the study of a defect in HSE06 (with r²SCAN's lattice and size correction) gives Sr vacancy in SrTi2O5 [Cmcm] a donor ionisation energy EC − ED calculated with HSE06 of 2.58 eV, a defect acceptor ionization energy EA − EV calculated with HSE06 of 1.55 eV and a depth of the deepest CTL from the closest band edge (HSE06 hybrid functional) of 1.55 eV.
r²SCAN+rVV10 gives a single Cd ↔ Hg site swap in ordered Hg₀.₅Cd₀.₅Se [Pmn2₁] (charge: 0) a formation energy of a close antisite pair of 0.01 eV.
DFT-r2SCAN predicts that Si(110) contacted by Mo₂C has a γ_int of 1.05 J/m^2.
DFT-r2SCAN predicts that KH₄F₅ [I4₁/a] has a phonon free energy Fph(50 K) of 140 meV atom⁻¹, a phonon free energy Fph(100 K) of 137 meV atom⁻¹, a phonon free energy Fph(200 K) of 123 meV atom⁻¹, a phonon free energy Fph(298 K) of 103 meV atom⁻¹, a phonon free energy Fph(600 K) of 10 meV atom⁻¹ and a phonon free energy Fph(1000 K) of -159 meV atom⁻¹.
DFT-r2SCAN gives a (121)-oriented Zr₃O surface [Imma] a workfunction of 3.2 eV.
r²SCAN+rVV10 predicts that (C₄H₈N₁₀)Cl₂·2H₂O [P1̄] has a hull distance of 252 meV atom⁻¹, an energy of cohesion of 4.11 eV/atom and a ρ of 1.74 g/cm³.
DFT-r2SCAN predicts that Sr2Sn2AsP [P4mm] has an electron–phonon coupling constant λ of 0.63, a percentage of the electron-phonon coupling constant λ from the three lowest branches of 52 %, a superconducting Tc of 1.7 K, an anisotropic Tc of 2.1 K, a Tc (McMillan) of 1.9 K and a superconducting transition temperature from the Allen–Dynes formula of 1.9 K.
DFT-HSE06 predicts that the (001) surface of YPO4 [P21/c] (ending in half a plane of O over Y, from the bulk band edges) has a conduction band minimum below the vacuum level of 1.1 eV.
DFT-r2SCAN gives C15 NbCr2 [Fd-3m] (+2.4% uniaxial strain along [110]) a ρ of 7.865 g/cm³, a mean NN distance of 2.570 angstrom, a min. Cr–1NN distance of 2.435 angstrom, a first-shell Cr bond distance (max.) of 2.503 angstrom and a mean strain normal to the load axis of -0.869 %. In the lab, unstrained NbCr2 (Fd-3m) shows a density of 7.76 g/cm³.
DFT-r2SCAN gives Mg7Pd2Ag [P3m1] a real part ε1 of the complex permittivity for 633 nm light of -16 and an imaginary part of the dielectric function at 633 nm of 5.5.
HSE06 + spin-orbit coupling gives RuSi2 [Cmce] an intrinsic a-axis conductivity normalised by the relaxation time τ at 600 K of 7e-05 ×10¹⁸ per Ω m s, an intrinsic a-axis conductivity normalised by the relaxation time τ at 900 K of 0.0058 ×10¹⁸ per Ω m s, a conductivity-to-relaxation-time ratio (undoped, b direction, 600 K) of 6.1e-05 ×10¹⁸ per Ω m s, a conductivity-to-relaxation-time ratio (undoped, b direction, 900 K) of 0.0057 ×10¹⁸ per Ω m s, an intrinsic c-axis conductivity per unit relaxation time (σc/τ) at T = 600 K of 5.4e-05 ×10¹⁸ per Ω m s and an intrinsic c-axis conductivity per unit relaxation time (σc/τ) at T = 900 K of 0.0048 ×10¹⁸ per Ω m s.
r²SCAN+rVV10 with HSE06 band edges predicts that RbH(100) with a PdSb₂(100) overlayer (remark: this method failed a lab check: a barrier's change between two metals on one substrate) has an electron Schottky barrier of 2.47 eV and a hole Schottky barrier of 1.43 eV.
DFT-r2SCAN predicts that Rb₂Li₂ThO₄ [C2/m] has a Li quadrupolar coupling magnitude of 0.142 MHz, a position of the highest-frequency peak in the lithium NQR spectrum of 0.072 MHz, a zz component of the Th electric-field-gradient tensor in its principal axis system of 60.0 ×10²¹ V/m², an EFG asymmetry parameter η at the Th site of 0.02, a Th quadrupolar coupling magnitude of 4511 MHz and a position of the highest-frequency peak in the thorium NQR spectrum of 1353 MHz.
DFT-r2SCAN gives Zr₆NbBi₂ [P6̄2m] a plasma frequency of 2.07 eV, an rms electron group velocity at EF of 2.24 ×10⁵ m/s, a ρ0λ product of 27.4 ×10⁻¹⁶ Ω m², a lowest plasma frequency ωp of 2.06 eV, a largest principal value of ωp of 2.10 eV and a ρ × λ (best axis) of 24.9 ×10⁻¹⁶ Ω m².
PBEsol + spin-orbit coupling gives Mg₂AgAu₄Zn [P4/mmm] a ρ(300 K) of 7 μΩ cm.
DFT-r2SCAN predicts that ordered MgSe₀.₅S₀.₅ [P3m1] (remark: signs depend on the cell's orientation) has a d15 of 9.7 pC/N, a d22 of -1.4 pC/N, a d31 of 5.1 pC/N and a d33 of -11.4 pC/N.